Simulation summary

r2SCAN+rVV10 run on melt-quenched amorphous (Ta₂O₅)₀.₆₆₄(TiO₂)₀.₂₇₆(Nb₂O₅)₀.₀₆ (remark: a learned potential made the glass) finished: high-frequency dielectric constant = 4.60, static relative permittivity = 22.7
r2SCAN+rVV10 run on melt-quenched amorphous (La₂O₃)₀.₃₄₂(TiO₂)₀.₆₅₈ (remark: a learned potential made the glass) finished: high-frequency dielectric constant = 4.54, static relative permittivity = 25.0